{"compound": "LiAgHgI4", "space_group": "I-4", "method": "r²SCAN+rVV10", "V_zz(Li) [×10²¹ V/m²]": 0.00, "EFG asymmetry parameter η at the Ag site": 0.00, "V_zz(I) [×10²¹ V/m²]": 35.9, "EFG asymmetry parameter η at the I site": 0.68, "I quadrupolar coupling constant C_Q (absolute value) [MHz]": 597}
{"compound": "LiCm2IrO6", "space_group": "P2_1/c, no. 14", "method": "DFT-r2SCAN", "EFG asymmetry parameter η at the Li site": 0.99, "Li quadrupolar coupling constant C_Q (absolute value) [MHz]": 0.088, "highest ν_NQR(Li) [MHz]": 0.051}
{"compound": "CaClI", "space_group": "P3m1, no. 156", "method": "r²SCAN+rVV10", "lattice parameter a [Å]": 4.286, "c lattice constant [Å]": 6.295, "density [g/cc]": 3.357, "average nearest-neighbor distance ⟨d_NN⟩ [Å]": 2.882}
{"compound": "YbCuSb", "space_group": "P6_3/mmc, no. 194", "method": "DFT-r2SCAN", "Sb quadrupolar coupling constant C_Q (absolute value) [MHz]": 96.4, "highest ν_NQR(Sb) [MHz]": 28.9}
{"compound": "Ag2ZnSiTe4", "space_group": "I-42m, no. 121", "system": "temperature: 300", "method": "Boltzmann equation in r²SCAN", "average lattice thermal conductivity at 300 K from the Boltzmann transport equation with r2SCAN [W/m·K]": 1.38, "300 K lattice thermal conductivity (LTC) in the lowest-κ direction from r2SCAN Boltzmann transport calculations [W/m·K]": 1.07, "ratio of maximum to minimum directional lattice thermal conductivity at 300 K from the Boltzmann transport equation with the r2SCAN functional": 1.43, "average phonon broadening relative to mode frequency at 300 K from the BTE with the r2SCAN functional [%]": 3.87, "Wigner coherence term as a fraction of the total lattice thermal conductivity at 300 K (r2SCAN, Boltzmann transport) [%]": 7.58}
{"compound": "NiMoF6", "space_group": "R-3, no. 148", "system": "neutral H interstitial defect, supercell of 32 atoms", "method": "DFT-PBEsol", "total spin moment m_s of the cell [μB]": 1}
{"compound": "TlSc3N2", "space_group": "P6_3/mmc, no. 194", "method": "DFT-r2SCAN", "plasma energy [eV]": 4.14, "root-mean-square Fermi velocity [×10⁵ m/s]": 5.68, "product of resistivity and mean free path [×10⁻¹⁶ Ω m²]": 17.1, "lowest Drude plasma frequency [eV]": 1.03, "ω_p,max [eV]": 5.02, "product of resistivity and electron mean free path along the most favourable axis [×10⁻¹⁶ Ω m²]": 11.7}
{"compound": "HfIr5Al4(110) surface", "space_group": "P4/mmm, no. 123", "system": "film thickness 8.4 Å", "method": "BEEF-vdW", "remark": "doubtful: it includes the strain energy of another functional's geometry", "surface energy [J/m^2]": 2.2}
{"compound": "La3Pt3In8", "space_group": "C2/m", "method": "DFT-r2SCAN", "resistivity–mean free path product along the worst axis [×10⁻¹⁶ Ω m²]": 59.5}
{"compound": "CaIn2F8", "space_group": "C2/m, no. 12", "method": "DFT-r2SCAN", "ΔH_f [eV atom⁻¹]": -3.2}
{"compound": "AgIrF6", "space_group": "I-4m2, no. 119", "method": "r²SCAN shifted to the HSE06 gap", "n(0)": 1.75, "high-frequency dielectric constant": 3.06, "n(589 nm)": 1.84, "double refraction at long wavelengths": 0.056, "refractive-index anisotropy at 589 nm": 0.041, "energy at which direct absorption first reaches 1 per micrometre [eV]": 2.47}
{"compound": "K3SnSe3", "space_group": "P2_1/c, no. 14", "method": "r²SCAN+rVV10", "calculated band gap E_g [eV]": 2.1}
{"compound": "AgPdCrO4", "space_group": "Imma, no. 74", "system": "at 600 kelvin", "method": "r²SCAN+U", "a-axis κ_ph within one 100 nm crystallite [W/m·K]": 2.9, "single-grain lattice thermal conductivity κ_l (b axis, 100 nm grain) [W/m·K]": 3.2, "intragrain lattice thermal conductivity along c for a grain size of 100 nm [W/m·K]": 2.4}
{"compound": "ScCo5", "space_group": "F-43m, no. 216", "method": "DFT-r2SCAN", "modulus of rigidity (G) [GPa]": 62.6, "E-modulus [GPa]": 167, "Poisson's ratio σ": 0.33, "density [g/cc]": 7.50, "K [GPa]": 166, "universal anisotropic index": 1.5}
{"compound": "MgZn3S4", "space_group": "I-42m", "system": "Zn vacancy, site 4d at 0 0.5 0.25", "method": "DFT-HSE06", "remark": "further charges may be stable", "(2+/0) level relative to the valence band maximum [eV]": 0.72, "(2+/0) level's depth below the conduction band minimum [eV]": 2.89, "(0/2-) level relative to the valence band maximum [eV]": 1.29, "(0/2-) level's depth below the conduction band minimum [eV]": 2.33}
{"compound": "ScZr8", "system": "(10-10)-oriented slab, ~7 Å thick ({11-20} of the parent hexagonal lattice), outermost Zr replaced by Ta", "method": "mBEEF", "near-Fermi-level density of states (DOS, window half-width ≈ 0.2 eV) [states/eV per atom]": 1.820}